Simulation summary

Mn3SbTe3 (P6_3/m, no. 176) (at T = 300 K) was studied in r2SCAN+rVV10, where its frequency below which phonons contribute 50% of κ_L equals 32 cm^-1 and its frequency below which phonons contribute 90% of κ_L equals 67 cm^-1.

BaLi2Cs2I6 (C2/m, no. 12) was studied in r2SCAN+rVV10, where its hull distance equals 88 meV/atom, its cohesive energy (E_coh) equals 3.07 eV/atom, its ρ equals 3.72 g/cc and its ΔE_f with SOC equals -1.627 eV/atom.

Within LDA, HgCN2 (I-42d, no. 122) is found to have a computed E_g of 1.9 eV.

La7BiBr12 (R-3m) was studied in r2SCAN+rVV10, where its partial DOS of La 5d states at E_F per eV and La atom equals 0.49, its partial DOS of La 4f states at E_F per eV and La atom equals 0.14, its partial DOS of Bi 6s states at E_F per eV and Bi atom equals 0.015, its partial DOS of Bi 6p states at E_F per eV and Bi atom equals 0.089 and its partial DOS of Br 4p states at E_F per eV and Br atom equals 0.017.

Within PET-OMat-S+D3(BJ) (machine-learned potential), Ga4Te3Se (Pm, no. 6) (shear strain of +3% between the [100] and [010] directions) is found to have an E(ε) − E(0) of 2.026 meV/atom and a σ_shear of 0.782 GPa.

half-Heusler NiMgSb (F-43m, no. 216) was studied in PBEsol + SOC, where its electron–phonon mass-enhancement parameter λ equals 0.26, its proportion of the total e-ph coupling strength λ carried by the three lowest-lying branches equals 40 %, its T_c equals 0.00 K, its superconducting Tc from anisotropic theory equals 0.00 K, its γ (with electron-phonon mass enhancement) equals 4.3 mJ/(K² mol of formula units) and its Fermi-level density of states g(E_F) summed over spin equals 0.48 per eV per atom.

Within r2SCAN+rVV10, C24H16F4I2N2 (P-1, no. 2) is found to have a hull distance of 302 meV/atom, a cohesive energy (E_coh) of 5.10 eV/atom, a ρ of 2.09 g/cc and a ΔE_f with SOC of -0.136 eV/atom.

Within r2SCAN, ScLiP2O7 (P2_1, no. 4) is found to have a density of states effective mass for electrons of 4.6 mₑ, a conduction band effective density of states N_c at 300 K of 2.4e+20 cm⁻³, an energy offset of the second conduction band from the first of 0.06 eV, a hole effective mass m_h* of 8.2 mₑ, a m_dh* of 12 mₑ and a VB effective density of states at 300 K of 1e+21 cm⁻³.

Within r2SCAN, V2MnFe (P4/mmm) is found to have an abs. cross section per particle volume (small sphere in water, 400–700 nm) of 11 μm²/μm³ and an abs. cross section per particle volume (small sphere in water, 700–1350 nm) of 6.3 μm²/μm³.

Within r2SCAN, Ag2K2GeS4 (Fddd, no. 70) (at T = 300 K) is found to have a median phonon mean free path for heat conduction of 4.6 nm, a median group velocity v_g of the heat carriers of 1.5 km/s and a median τ_ph (heat carriers) of 3.8 ps.

PrP5 (P2_1/m, no. 11) was studied in HSE06, where its S (undoped, τ ∝ 1/DOS, 300 K) equals -456 uV/K, its S (undoped, τ ∝ 1/DOS, 600 K) equals -335 uV/K and its S (undoped, τ ∝ 1/DOS, 900 K) equals -274 uV/K.

Y2Rh2Al (C2/c) was studied in r2SCAN, where its bare plasma frequency ω_pl equals 2.47 eV, its root mean square (RMS) electron velocity on the Fermi surface equals 3.14 ×10⁵ m/s, its figure of merit ρ_0λ equals 27.9 ×10⁻¹⁶ Ω m², its minimum plasma energy ħω_p equals 1.77 eV, its largest principal value of ω_p equals 2.98 eV and its electrical resistivity times electron mean free path (ρ·λ) for transport along the best axis equals 20.0 ×10⁻¹⁶ Ω m².

AlAg4 (Cmmm, no. 65) was studied in PBEsol, where its atomic volume equals 18 Å³/atom.

Within r2SCAN+U+rVV10, beta-TiBr3 is found to have an averaged Ti self-IFC of 140 N/m and an averaged Br self-IFC of 78 N/m.

Al on Zr's site in SrZrO3 (Pnma) (in the growth that favours it most) was studied in r2SCAN with HSE06 band edges (remark: further charges may be stable), where its formation energy (charge +2, Fermi level at VBM) equals -0.14 eV, its formation energy (charge +1, Fermi level at VBM) equals 0.87 eV, its formation energy (charge 0, Fermi level at VBM) equals 1.73 eV and its formation energy (charge -1, Fermi level at VBM) equals 2.86 eV.

SnIrRhSc (I-4m2, no. 119) was studied in r2SCAN, where its interband ε_2 at 3 eV equals 16 and its interband ε_2 at 5 eV equals 13.

Within r2SCAN, InPtBa2 (Amm2, no. 38) is found to have a width of the photon-energy range with hyperbolic dispersion of 0.00 eV and a mean imaginary part of the interband dielectric function from 800 to 2500 nm of 23.

Within r2SCAN with HSE06 band edges, Li on Zn's site in CuZn2AlS4 (I-42m) (remark: further charges may be stable) is found to have a (0/−) thermodynamic transition level above the valence band edge of 0.55 eV and a (0/−) thermodynamic transition level below the conduction band edge of 2.54 eV.

Sn2Li4Na3 (P-3m1, no. 164) was studied in r2SCAN, where its computed E_g (with SOC) equals 0.00 eV.

Within r2SCAN, MnCo (Pmm2) is found to have a ρλ product along the least favorable axis of 17.7 ×10⁻¹⁶ Ω m² and a spin polarization of the current of 11 %.

Within r2SCAN, BiGaSbO6 (P-31c) is found to have a number of electrons in occupied 4p states per Ga atom of 0.7, an E_F-referenced center of mass of the occupied Ga 4p partial DOS of -4.34 eV, a number of electrons in occupied 5s states per Sb atom of 0.7, an E_F-referenced center of mass of the occupied Sb 5s partial DOS of -8.45 eV, a number of electrons in occupied 5p states per Sb atom of 1.0 and an E_F-referenced center of mass of the occupied Sb 5p partial DOS of -5.09 eV.

Within r2SCAN, Y(HCO2)3 (R3m) is found to have a highest phonon frequency ω_max of 3069 cm^-1, an average phonon frequency of 842 cm^-1, a Debye temperature θ_D from the average phonon frequency of 1616 K, a largest gap in the phonon spectrum of 1364 cm^-1, an E_ZPE of 156.7 meV/atom and a mass-specific isochoric heat capacity at 298 K of 0.772 J/g·K.

ScTeI7 (P-1) was studied in r2SCAN+rVV10, where its computed direct gap E_g^dir equals 1.64 eV.

Within PBEsol, Pb4SeTe3 (Pmmm, no. 47) is found to have an E_form of -0.4 eV/atom.